| Compound | Symmetry | Case | Theory | Calculated band gap [eV] |
|---|---|---|---|---|
| K2NpSe3 | C2/m | - | DFT-HSE06 | 2.50 |
| ordered TlI0.25Cl0.75 | Cm | - | rVV10 | 1.86 |
| YIn2GaS6 | C2/c | - | DFT-HSE06 | 2.75 |
| InBiS4 | P2/c | - | DFT-r2SCAN | 0.21 |
| RbNaMgO2 | C2/c | - | DFT-HSE06 | 4.26 |
| Ra2LaIrO6 | Fm-3m | - | DFT-HSE06 | 1.03 |
| Lu3N2 | R-3m | - | HISS | 0.00 |
| V4AgAuS8 | Cm | at 3 GPa | PBEsol+DMFT | 0.00 |
| hexachlorobenzene (C6Cl6) | - | (100)-plane biaxial strain: +1% | HSE06+D3 | 4.65 |
| RbTaTeO6 | Imma | - | DFT-r2SCAN | 3.09 |
| TaNi2 | Fd-3m | - | DFT-HSE06 | 0.00 |
| YW4O12 | Fmmm | - | DFT-HSE06 | 0.00 |